First-principles data

r2SCAN+rVV10 run on BeGeSb2 in I-42d, at 300 K finished: median heat-carrier MFP = 460 nm, median v_g (heat carriers) = 2.3 km/s, median τ_ph (heat carriers) = 190 ps
DFT-HSE06 run on orthorhombic Hf-Ti-In compound Hf3Ti3In2 in C222 finished: volume per atom = 20.0 Å³ per atom
r2SCAN+rVV10 run on C16H14Cl2Cu2N2O2 in P21/c finished: C 2p electron count per atom (filled states) = 2.8, occupied C 2p band centre relative to the VBM = -5.42 eV, O 2p electron count per atom (filled states) = 4.6, occupied O 2p band centre relative to the VBM = -3.49 eV, Cl 3p electron count per atom (filled states) = 5.7, occupied Cl 3p band centre relative to the VBM = -2.27 eV
DFT-r2SCAN run on hexagonal O2 Sc2 Se1 in P6_3/mmc finished: volume per atom = 14.3 Å³ per atom